DFT results

- hexagonal La2O2S (P-3m1), temperature: 300, grain: 20, mass of: S, mass: 8.0: Boltzmann equation in r2SCAN, with S's mass set to 8 mean lattice thermal conductivity in grains of 20 nm at 300 K by the Boltzmann equation in r2SCAN, with one element's mass changed 3.30 W/(m K)
- Gd3Ga5O12 (Ia-3d): mTASK magnetic moment 1.1 μB per atom
- monoclinic Cs3AlO3 (P2_1/c): r²SCAN highest phonon frequency 780 cm-1, highest longitudinal phonon frequency at gamma 780 cm-1, mean phonon frequency 248 cm-1, Debye temperature of the mean phonon frequency 475 K, widest phonon gap 81 cm-1, zero point energy 46.0 meV/atom
- monoclinic NiRhAs4 (P2_1/c): r²SCAN reflectance (450 nm) 58 %, reflectance (550 nm) 57 %, reflectance (633 nm) 55 %, reflectance (650 nm) 55 %
- Sr2LaPd4Sn3 (P-4m2), 119Sn Mössbauer spectrum: r²SCAN mean isomer shift against CaSnO3 or SnO2 1.79 mm/s
- hexagonal AcCd5 (P6/mmm): r²SCAN wavelength (dip in reflectance) 660 nm, reflectance (dip in reflectance) 63 %
- 6H-CsNiF3: r2SCAN+U other spins edge below the valence band top 0.15 eV, other spins edge above the conduction band bottom 0.18 eV
- monoclinic FePtSe4 (P2_1/c), on the lattice of FeNiSe4: PBEsol density of states within about 0.4 eV of the Fermi level 0.653 states/eV per atom, shear modulus (Hill average) 79.80 GPa, Young's modulus (Hill average) 209.6 GPa, Poisson's ratio (Hill average) 0.313, longitudinal speed of sound in a polycrystal 5.469 km/s, transverse speed of sound in a polycrystal 2.852 km/s
- SbAsV2O8 (P2): HSE06 formation energy -1.9 eV per atom
- rhombohedral Al4C3: HSE06 complexity factor of the electrons in HSE06 3.8, electron mass in HSE06, in the lightest direction 0.29 mₑ, electron mass in HSE06, in the heaviest direction 0.94 mₑ, least vertical distance from the electrons' band to the next, near its edge, in HSE06 1.51 eV, assured complexity factor of the electrons in HSE06 3.8, assured density-of-states mass of the electrons in HSE06 0.91 mₑ
- Hf2CuSi2 (C2/m), (112) surface: r²SCAN work function 4.4 eV
- tetragonal HfPd9Sn2 (P4/mmm): r²SCAN formation energy -0.6 eV per atom
- orthorhombic FrCuCl2 (Cmcm): r2SCAN+rVV10 electron density of states mass 0.33 m_e, effective density of conduction states at 300 K 4.7e+18 per cm³, distance to the next conduction band 0.71 eV, hole mass 4.7 m_e, hole density of states mass 7.8 m_e, effective density of valence states at 300 K 5.5e+20 per cm³
- hexagonal BaMnO3 (P-6m2): r2SCAN+U energy above hull 0.0 meV/atom, density 6.13 g/cm³; vs observed: BaMnO3 (β, hexagonal, P63/mmc): density = 6.07 g/cm³ (pycnometry)
- Cd6Se5Te (P31m), (10-10) surface, 19.6 Å film: PBEsol surface electron affinity 4.6 eV
- AgHg2InTe4 (I-42m), neutral Ag vacancy, Ag-rich: r2SCAN+rVV10 unrelaxed formation energy 0.76 eV
- monoclinic Ti4CoNiAs2 (Pm): r²SCAN volume 15 Å³ per atom
- AgScP2O7 (P21/c): r²SCAN energy above hull 0.0 meV/atom, cohesive energy 5.57 eV/atom, density 3.87 g/cm³
- monoclinic InGa2Al2Sb5 (Cm): PET-OMAD-S (machine-learned potential) volume 30 Å³ per atom
- tetragonal Pd12AgSn3 (P4/mmm): r²SCAN calculated band gap with spin-orbit coupling 0.00 eV
- monoclinic LaAg2Sn2 (C2/m): r²SCAN plasma frequency 3.65 eV, rms Fermi velocity 6.46 ×10⁵ m/s, resistivity times mean free path 25.2 ×10⁻¹⁶ Ω m², lowest plasma frequency 2.89 eV, highest plasma frequency 4.09 eV, resistivity times mean free path along best axis 20.4 ×10⁻¹⁶ Ω m²
- YGaAl2 (P4/mmm), Zn substituting for Al, 1 in 16: HSE06 density of states within about 0.4 eV of the Fermi level 0.287 states/eV per atom
- hexagonal BaSi4O9 (P-6c2), missing oxygen atom, site 12l at 0.11 0.44 0.11: r2SCAN with HSE06 band edges (remark: further charges may be stable) transition level above valence band (+2/+1) 2.03 eV, transition level below conduction band (+2/+1) 4.16 eV, transition level above valence band (+1/0) 3.00 eV, transition level below conduction band (+1/0) 3.19 eV
- cubic MgHfZn2(110) (Fm-3m), 9.1 Å film: r2SCAN+SOC (remark: doubtful) density of states within about 0.2 eV of the Fermi level 0.556 states/eV per atom
- monoclinic Au2SiS3 (P2_1/c): r2SCAN+rVV10 magnetic moment 0.0 μB per atom
- triclinic ZnCdGe2P3As (P1): WC calculated smallest direct gap 0.642 eV
- tetragonal Y2RhPt3Ge4 (P-4m2): r²SCAN reflectance (450 nm) 42 %, reflectance (550 nm) 50 %, reflectance (633 nm) 56 %, reflectance (650 nm) 57 %
- monoclinic Ca2MnGeO6 (P2_1/c): HSE06 calculated band gap 2.6 eV
- Y5BiP6 (C2/m): r2SCAN shifted to the HSE06 gap calculated onset above band gap 1.08 eV, onset of direct absorption at 10 per μm 1.64 eV, direct absorption at 589 nm 21 per μm, efficiency of an ideal solar cell 0.5 μm thick by direct absorption 1.7 %
- orthorhombic ZnMnO3 (Pnma): r2SCAN+U Curie temperature 36 K, mean field temperature 80 K, Curie Weiss temperature 80 K, magnon bandwidth 23 meV, spin wave stiffness 12 meV Å², exchange stiffness 0.26 pJ/m; vs observed: ZnMnO3 (high-pressure phase): Curie-Weiss temperature = 6 K
- Mn2Pd8Pt (C2/m): r²SCAN calculated band gap 0.0 eV
- AlCrO2Cl2 (Pmm2): r2SCAN+U+rVV10 field gradient Vzz (Al) 1.01 ×10²¹ V/m², field gradient's asymmetry (Al) 0.60, quadrupole coupling size (Al) 3.58 MHz, highest NQR line (Al) 1.01 MHz, field gradient Vzz (Cr) -3.89 ×10²¹ V/m², field gradient's asymmetry (Cr) 0.20